First-principles data

Task: estimate the DFT-HSE06 result for KMg2InSe2S2 (Fmm2).
Answer: unit cell volume 886.4 Å³ and number of formula units Z 4

Task: estimate the DFT-PBEsol result for orthorhombic CdHg₃S₃Se (Amm2).
Answer: volume of the unit cell 418.9 Å³ and number of atoms in the cell 16

Q: What does DFT-PBEsol give for β-Cu₂P₂O₇?
A: The unit cell volume (22 atoms) is 243.7 Å³ and the volume per atom is 11.08 Å³.

Q: What does AM05 give for trigonal cadmium zinc sulfide (CdZnS₂) (P3m1)?
A: The unit cell volume is 88.23 Å³, the number of formula units Z is 1 and the volume per atom is 22.06 Å³.